Compound  Symmetry  Functional  Result
Ru₄V₃Sc  P4/mmm, No. 123  hybrid DFT (HSE06)  unit-cell volume (Z = 1) 110.0 Å³
orthorhombic BaCl2  Pnma  PET-OMat-S+D3(BJ) (machine-learned potential)  unit-cell volume 353.4 Å³; number of formula units Z 4
Hf₁₁N₁₅  C2/m, No. 12  DFT (r2SCAN)  unit-cell volume 699.4 Å³; number of atoms in the cell 52
Nb₂Al₂SrBaO₁₀  C2, No. 5  hybrid DFT (HSE06)  unit-cell volume 435.9 Å³; number of formula units Z 2; volume per atom 13.62 Å³
body-centered cubic rubidium  -  DFT (r2SCAN)  unit-cell volume (2 atoms) 189.8 Å³
TaFe4Cd  F-43m  DFT (LDA)  unit-cell volume (24 atoms) 296.7 Å³; volume per atom 12.36 Å³
BiCdNa  F4̄3m, No. 216  DFT (LDA)  unit-cell volume 335.3 Å³; number of atoms in the cell 12
beryllium hydroxide  P2₁2₁2₁, No. 19  r2SCAN+rVV10  unit-cell volume (Z = 4) 145.4 Å³